First-principles data

* AgFeZr2F11 [C2/m]: HSE calculated energy band gap 3.89 eV
* triclinic C₈H₁₄CdCl₂N₆O₂ [P1̄]: HSE calculated energy band gap 5.36 eV
* tetragonal Na₂BaSiSe₄ [I4̄2m]: HSE calculated energy band gap 3.22 eV
* orthorhombic Ti₄CoPd intermetallic [Cmmm]: DFT-LDA calculated energy band gap 0.00 eV
* orthorhombic carbon subsulfide [Cmce]: HSE calculated energy band gap 2.43 eV
* Ag2SnTe3 [Cmc21], (100) surface, 6.7 Å film: HISS calculated energy band gap 1.75 eV; vs experiment: bulk Ag2SnTe3 (phase not stated): band gap 0.08 eV (electrical)
* orthorhombic potassium strontium uranium oxide KSr₂UO₅ [Immm]: HSE calculated energy band gap 3.61 eV
* tetragonal iron copper antimonide FeCuSb [P4/nmm]: r²SCAN calculated energy band gap 0.00 eV
* orthorhombic calcium chromate [Cmcm]: r²SCAN calculated energy band gap 2.58 eV
* orthorhombic K₂AuBi intermetallic [Cmcm]: r2SCAN+rVV10 calculated energy band gap 1.21 eV
* RbPaN2 [R-3m]: HSE calculated energy band gap 3.09 eV
* triclinic FeGe(OH)₆ [P1]: r2SCAN+rVV10 calculated energy band gap 1.11 eV
* InF4 [C2/m]: HSE calculated energy band gap 6.51 eV
* cubic radium uranium zirconium oxide Ra₂UZrO₆ [Fm3̄m]: HSE calculated energy band gap 2.33 eV
* Ag2CdSnSeS3 [Cm]: HSE calculated energy band gap 1.11 eV
* Ni3Te2Se4 [C2/m]: r2SCAN+rVV10 calculated energy band gap 0.00 eV
* orthorhombic europium tantalum oxide EuTa₆O₁₆ [Amm2]: r²SCAN calculated energy band gap 0.00 eV
* ZrMoWO8 [Cm]: HSE calculated energy band gap 4.26 eV
* rhombohedral cesium silver fluoride CsAgF₆ [R3̄]: r2SCANh calculated energy band gap 3.33 eV
* rhombohedral Sc₃CrFe₈ intermetallic [R3m]: r²SCAN calculated energy band gap 0.00 eV
* RuAl4 [P-6m2]: PBEsol+DMFT calculated energy band gap 0.00 eV
* monoclinic C₇H₄Br₂O [P2₁/m]: DD-RSH-CAM calculated energy band gap 4.09 eV
* chalcopyrite-type CuPN₂, (110) biaxial strain, ε = -1.6%: GGA-PBEsol calculated energy band gap 1.70 eV
* rhombohedral Ca₃Cr₂(SeO₃)₆ [R3̄c]: HSE calculated energy band gap 4.50 eV